Ni2SnSb [P-6m2] by DFT-r2SCAN → field gradient Vzz (Ni) -2.78 ×10²¹ V/m², field gradient's asymmetry (Ni) 0.00, quadrupole coupling size (Ni) 10.9 MHz, highest NQR line (Ni) 5.45 MHz, field gradient Vzz (Sn) 10.6 ×10²¹ V/m², field gradient's asymmetry (Sn) 0.00
Mg2YAg, (110) surface slab, ca. 7 Å thick by DFT-r2SCAN → work function 3.6 eV
(101)-oriented Sc2Zr2N3 surface [C2/m] by DFT-r2SCAN → surface energy 1.6 J/m²
In3Al2Sb5 [I-4m2] by DFT-r2SCAN → energy of formation -0.2 eV per atom
YBiTe3 [P2_1/m] by r2SCAN+rVV10 → highest phonon frequency 198 cm-1, highest longitudinal phonon frequency at gamma 198 cm-1, mean phonon frequency 96 cm-1, Debye temperature of the mean phonon frequency 184 K, widest phonon gap 0 cm-1, zero point energy 17.9 meV/atom
PdSbO4 [Cmmm] by DFT-r2SCAN → nearest neighbours (Sb–O) 1.97 Å, nearest neighbours (Pd–O) 2.05 Å
Sc6GeTe3S2 [C2/m] by DFT-HSE06 → calculated band gap with spin-orbit coupling 0.00 eV
La3Tl2Ga [P-3m1] by HSE03 → volume 30 Å³ per atom
Sr2ScPuO6 [P2_1/c] by DFT-r2SCAN → energy of formation -3.4 eV per atom
Tl5IBr4 [I4/mmm] by r2SCAN+rVV10 shifted to the HSE06 gap → calculated onset above band gap 0.56 eV, onset of direct absorption at 10 per μm 3.61 eV, direct absorption at 589 nm 0.00 per μm, efficiency of an ideal solar cell 0.5 μm thick by direct absorption 8.3 %
Cu2CdSnSe2S2 [C2] by DFT-r2SCAN → energy of formation -0.5 eV per atom
Ca(N3)2 [Fddd], absolute temperature 300 K by DFT-r2SCAN → frequency below which heat is carried in 100 nm grains (50%) 90 cm-1, frequency below which heat is carried in 100 nm grains (90%) 190 cm-1